When Ba4CaU3O12 (space group C2/m, No. 12) is calculated with r2SCAN+U, the effective mass of holes in the a direction is 14 m_e and the hole effective mass along the c axis is 40 m_e.